Simulation summary

Mo on Ge(111) / r²SCAN / areal energy density of the interface: 1.20 J/m²